Computed values

ordered Sc0.5Al0.5N in P3m1 | PET-OMat-S+D3(BJ) (machine-learned potential) | cell volume per atom: 12 Å3/atom
GeSiO3 in R-3 | rev-vdW-DF2 | enthalpy of formation: -2.2 eV per atom
BeCO3 in I-4 | DFT-HSE06 | calculated band-gap energy: 7.8 eV
BeO in P42/mnm | DFT-r2SCAN | net magnetic moment μ: 0.0 μB per atom
Mg2BN2F in Imm2 | DFT-r2SCAN | density: 2.23 g/cm³ | cohesive energy Ec: 5.05 eV per atom
CmTa4C5 in C2/m | DFT-r2SCAN | enthalpy of formation: -0.6 eV per atom
Cu3Au-type TaIr3 | DFT-r2SCAN | electronic density of states near the Fermi level (within about 0.2 eV): 0.316 states/eV per atom | mean Fermi speed: 6.603 10⁵ m/s
Cs2PdF4 in I4/mmm | r²SCAN+rVV10 | net magnetic moment μ: 0.0 μB per atom
nickeline (NiAs) in P63/mmc, external pressure of 10 GPa | WC (remark: doubtful) | mean Fermi speed: 5.815 10⁵ m/s
LiCaAuSn intermetallic in F-43m | DFT-r2SCAN | enthalpy of formation: -0.7 eV per atom
scandium uranium oxide (ScUO4) in R-3m | DFT-PBEsol (remark: the magnetic order is undecided) | maximum on-site magnetic moment: 0.82 μ_B | magnetic polarization J: 0.00 T | magnitude of the spin polarization at the Fermi level: 0.0 % | lowest energy among non-FM spin configurations, referenced to FM: 0.0 meV per magnetic atom
Yb2In in Pnma | DFT-r2SCAN | density: 8.77 g/cm³ | ΔE vs. competing phases: -33 meV atom⁻¹ | cohesive energy Ec: 2.64 eV per atom | N(EF): 1.49 per eV per atom
lithium uranium oxide (Li4UO5) in I4/m | r²SCAN+U | calculated band-gap energy: 2.6 eV
SrCO3 in Pmmn | DFT-PBE | calculated Eg (direct): 4.16 eV
tetragonal PbTiO3 in P4mm | DFT-PBEsol | length of lattice vector a: 3.875 Å | density: 7.997 g/cm³ | average nearest-neighbor distance: 1.999 Å | minimum first-shell distance around Pb: 2.509 Å | longest Pb–X distance (X = first-shell neighbor): 2.782 Å [experiment: a = 3.895, c = 4.146 Å (tetragonal perovskite, 298 K), density = 7.9 g/cm³ (single crystal)]
magnesium-doped AlN with a dopant concentration of 10^17 cm⁻³, grown at 1400 °C and anion share 1 | VASP (PBEsol with hybrid band edges) | acceptor ionization energy EA: 1.22 eV
europium tantalum tungsten boride (EuTaWB6) in Imm2 | DFT-r2SCAN | density: 9.92 g/cm³ | ΔE vs. competing phases: 74 meV atom⁻¹ | cohesive energy Ec: 6.64 eV per atom | N(EF): 0.34 per eV per atom
rubidium magnesium zirconium fluoride (RbMgZr2F11) in Cm | DFT-r2SCAN | calculated band-gap energy: 6.7 eV
LiSbO3 in R3c | DFT-HSE06 | calculated Eg (direct): 3.89 eV
calcium chromium selenide (CaCr2Se4) in P2/m | DFT-r2SCAN | mh* along the heaviest direction: 2.28 mₑ | VB1–VB2 splitting at the VBM: 0.15 eV | minimum interband spacing to the next-higher band over near-edge electron states: 0.58 eV | closest approach in energy of the top valence band to the next lower band around the VBM: 0.08 eV
lutetium platinum silicide (Lu3Pt4Si4) in Immm | DFT-r2SCAN | cell volume per atom: 18 Å3/atom
TeSeO4 in P21 | a learned potential, harmonic, on a structure that the potential relaxed and DFT didn't | MLIP-predicted lowest ω_opt(Γ) (< 0 if imaginary): 41 cm^-1 | highest Γ-point phonon frequency without LO-TO splitting (machine-learning potential): 920 cm^-1 | minimum phonon frequency over cell-doubling q-points with a machine-learned interatomic potential (negative values denote imaginary frequencies): 18 cm^-1 | largest imaginary phonon frequency from a machine-learning potential (given as negative, 0 if none): 0 cm^-1 | phonon ω_max (MLIP): 938 cm^-1 | MLIP-predicted mean phonon wavenumber: 348 cm^-1
ScInN2 in P4/mmm | DFT-PBEsol | polycrystalline transverse sound velocity: 4.301 km/s | elastic-constant Debye temperature TD: 621.5 K
potassium manganese phosphide (KMn4P3) in P4/mmm | r²SCAN+rVV10 | enthalpy of formation: -0.6 eV per atom